Simulation summary

r2SCAN run on Sr2SSe (No. 123) finished: unit-cell edge length a = 4.360 Å, c lattice constant = 6.166 Å, D_calc = 4.055 g/cc, mean nearest-neighbor separation = 3.083 Å, minimum Sr–neighbor distance d_min = 3.083 Å
HSE06+D3 run on C22H24S2 (P-1), at 2 GPa finished: calculated lowest direct bandgap = 3.362 eV
r2SCAN run on Y2Ni6B (No. 166) finished: Ni–B nearest-neighbor distance = 2.04 Å, Y–Ni nearest-neighbor distance = 2.70 Å
r2SCAN run on LiTl (Pm-3m) finished: unscreened plasma energy of the conduction electrons = 8.92 eV, energy of the lowest plasmon mode = 10.34 eV, Q_LSP (−ε′/ε″) at 633 nm = 6.0, solar absorptance αs (opaque) = 8 %, visible light transmittance of a 10 nm film = 37 %, interband ε2 averaged over 800–2500 nm = 32
r²SCAN+U+rVV10 run on V3(P2O7)2 (No. 2) finished: average volume of vanadium atoms by Bader partitioning = 9.2 Å3, average volume of phosphorus atoms by Bader partitioning = 2.8 Å3, average volume of oxygen atoms by Bader partitioning = 14.0 Å3
r2SCAN run on GaBPSb (Cm), neutral B vacancy (site 3 of 3), 24-atom cell finished: maximum change in position of a host atom = 0.317 Å
r2SCAN run on Ta3W (Cmcm) finished: lightness in the CIE L*a*b* color space = 73, CIELAB a* (+ red, − green) = 1, yellowness (b*) = -1, C* (CIELAB color) = 2
r2SCAN run on Sr3Sn2S7 (No. 55) finished: energy above the hull (EAH) = 19 meV atom⁻¹, energy of cohesion = 4.20 eV per atom, D_calc = 4.05 g/cc, E_form (SOC) = -1.480 eV per atom; vs observed: Sr3Sn2S7 (orthorhombic, Cmc21): density 4.31 g/cm³ (X-ray density)
r2SCAN run on Ti6C4As (Cmcm) finished: Ti 3d orbital occupancy per atom = 2.8, DOS-weighted average of E − EF over occupied Ti 3d states = -2.80 eV, C 2p orbital occupancy per atom = 3.4, DOS-weighted average of E − EF over occupied C 2p states = -3.36 eV, As 4s orbital occupancy per atom = 1.5, DOS-weighted average of E − EF over occupied As 4s states = -12.01 eV
r2SCAN run on Li2TiWN4 (Pc) finished: average volume per atom = 12 Å3/atom
r²SCAN+U run on MgNi2IrO6 (No. 146), evaluated at temperature T = 600 K finished: third- to second-order force ratio F3/F2 in percent at classical thermal displacements = 21, four-phonon percentage of the total scattering rate of heat-carrying phonons = 6, Wigner coherence term as a percentage of total κL = 7
HSE06 run on Cu2Ga2Te3Se (No. 5) finished: calculated minimum direct energy gap = 1.28 eV
MACE-MPA-0+D3(BJ) (machine-learned potential) run on Mg4PbSiO8 (P3m1) finished: VRH shear modulus G = 34.52 GPa, VRH Young's modulus = 92.97 GPa, elastic stiffness coefficient c11 = 134.9 GPa, elastic stiffness coefficient c12 = 76.35 GPa, elastic stiffness coefficient c13 = 59.26 GPa, elastic stiffness coefficient c33 = 282.7 GPa
HSE06 run on Cs2RbTlI4 (No. 10) finished: calculated minimum direct energy gap = 4.32 eV, calculated fundamental gap including spin–orbit effects = 3.85 eV, calculated minimum vertical band gap in the presence of SOC = 3.91 eV
r2SCAN run on Cr2Pt9Ge (No. 123) finished: zz component of the Ge electric-field-gradient tensor in its principal axis system = 0.23 ×10²¹ V/m², asymmetry parameter of the electric field gradient at Ge = 0.00, magnitude of e²qQ/h at the Ge site = 1.08 MHz, maximum germanium nuclear quadrupole resonance (NQR) frequency = 0.181 MHz
HSE06 run on spinel CdSc2Se4, Se self-interstitial finished: transition level ε(+/0) measured from the VBM = 0.15 eV, transition level ε(+/0) measured down from the CBM = 1.21 eV